Simulation summary

According to r²SCAN, the tantalum manganese silicide Ta₂Mn₃Si (P6₃/mmc, #194) has an average Bader volume of Ta of 14.9 Å³, an average Bader volume of Mn of 12.1 Å³ and an average Bader volume of Si of 14.8 Å³.
According to r²SCAN+rVV10, BrCl₃K₂Pd (Amm2, #38) has a 3p-projected electron count per K site in the occupied bands of 6.0, an occupied K 3p band center relative to the valence band maximum of -12.16 eV, a 4d-projected electron count per Pd site in the occupied bands of 8.8, an occupied Pd 4d band center relative to the valence band maximum of -1.57 eV, a 4p-projected electron count per Br site in the occupied bands of 5.5 and an occupied Br 4p band center relative to the valence band maximum of -1.77 eV.
At the r²SCAN level, the Sc-Pd-Ga compound Sc₅PdGa₂ (I4/mcm, #140) shows a hyperbolic spectral bandwidth Δ(ħω) of 0.00 eV and a mean ε2 over 800–2500 nm (interband only, no Drude term) of 44.
As measured, LaF3 (P-3c1) has a band gap of 10.0 eV (approximate value). At the HSE06 level, LaF₃ (lanthanum fluoride) (P6₃/mmc, #194) shows a computed lowest direct band-gap energy E_dir of 9.481 eV and a hole conductivity effective mass (directional harmonic mean) of 1.225 m_0.